crystal	theory	result
antifluorite Rb2S	rev-vdW-DF2	cell volume V 460.7 Å³; number of formula units Z 4
hcp Ir	DFT (PBE)	cell volume 29.12 Å³; number of atoms in the cell 2